Computed values

formula	space group	system	theory	result
MgIn2Te2Se2	C2	-	HSE06 with spin–orbit coupling	undoped Seebeck coefficient (best conducting, 900 K) -113 μV/K; undoped Seebeck coefficient (second, 900 K) -742 μV/K; undoped Seebeck coefficient (third, 900 K) -940 μV/K
GdTi0.875Sc0.125O3	#62	chemically disordered alloy	r²SCAN+U	mixing energy 1.6 meV/atom; interaction parameter 0.074 eV per shared site; net spin moment 1.22 μB/atom; density 7.03 g/cm³; volume above Vegard's law 0.0 %
cupric telluride	#12	-	r2SCAN	electrons per atom (filled shells, Cu 3d) 9.7; band centre from the Fermi level (filled shells, Cu 3d) -2.85 eV; electrons per atom (filled shells, Te 5s) 1.9; band centre from the Fermi level (filled shells, Te 5s) -11.50 eV; electrons per atom (filled shells, Te 5p) 4.4; band centre from the Fermi level (filled shells, Te 5p) -3.17 eV
LaAg2BiS4	P2/m	-	r2SCAN	electron mass (along b) 0.18 m_e; electron mass (at 4° from c) 0.40 m_e; electron mass (at 4° from the normal to the bc plane) 0.86 m_e
aluminium nitride	-	pair made of hafnium replacing aluminum and oxygen replacing nitrogen	PBE0	transition level above valence band (+2/+1) 4.37 eV; transition level above valence band (+1/0) 4.58 eV; transition level above valence band (0/-1) 5.25 eV; transition level above valence band (-1/-2) 5.63 eV
CoCs2MnS4	#70	-	r²SCAN+rVV10	site moments (Co) 2.39 μB; site moments (Mn) -3.09 μB; site moments (S) 0.15 μB
In2ZnZr	#139	-	PET-OMat-S (machine-learned potential)	formation energy -0.16 eV per atom
tetragonal bismuth(III) oxybromide	-	free holes	r²SCAN with spin–orbit coupling	Seebeck coefficient at 900 K (doping 1e+18 per cm³) 828 μV/K; Seebeck coefficient at 900 K (doping 1e+19 per cm³) 629 μV/K; Seebeck coefficient at 900 K (doping 1e+20 per cm³) 431 μV/K; Seebeck coefficient at 900 K (doping 1e+21 per cm³) 238 μV/K